DFT results

In4Cu3AgTe8 (P1) was studied in r2SCAN+rVV10 and r2SCAN, where its frequency of the strongest IR mode equals 165 cm-1, its IIR of the strongest band equals 234 km/mol, its summed IR intensity ΣI_IR equals 1609 km/mol and its ωLO,max equals 181 cm-1. Within r2SCAN+D3(BJ), Pt2HfSe6 (R-3) is found to have a V/N of 23.2 Å³/atom.